Calculated properties

trigonal Zr2HfN3 in P-3m1 by DFT (PBEsol) => cell volume (6 atoms) 69.90 Å³
CdHgZn4S2Te4 in C222 by HSE06 hybrid DFT => cell volume (24 atoms) 662.9 Å³, volume per atom 27.62 Å³
tetragonal AgPdZr in P4/nmm by DFT (PBEsol) => cell volume (Z = 2) 105.9 Å³, volume per atom 17.66 Å³
monoclinic V3SBr7 in Cm by r2SCAN+U+rVV10 => cell volume (Z = 2) 560.1 Å³